First-principles data

The (151) surface of CoPd5 in Cmmm was studied in r2SCAN meta-GGA, where its γ_surf equals 1.70 J/m².

The (11-20) surface of AcCoNi4 in P-6m2 was studied in DFT (PBEsol), where its γ_surf equals 1.76 J/m².

Within r2SCAN+rVV10, a (0001)-oriented surface of hexagonal HI2La in P6_3/mmc, hexagonal is found to have a γ_surf of 0.11 J/m².

The (11-26) surface of GaAlF6 in R-3 was studied in r2SCAN meta-GGA, where its γ_surf equals 1.04 J/m².

A (10-10)-oriented surface of hexagonal AlSb2Y6 in P-62m, hexagonal (film thickness 7.1 Å) was studied in HSE06 hybrid DFT (remark: doubtful: it includes the strain energy of another functional's geometry), where its γ_surf equals 0.89 J/m².

The (001) surface of CsSrI3 in Cmcm was studied in r2SCAN meta-GGA, where its γ_surf equals 0.19 J/m².

A (33-1)-oriented surface of monoclinic BeHg2Te3 in Cc, monoclinic was studied in r2SCAN+rVV10, where its γ_surf equals 0.34 J/m².

Within r2SCAN+rVV10, a (010)-oriented surface of monoclinic Cs2Se3Sn in C2/m, monoclinic is found to have a γ_surf of 0.20 J/m².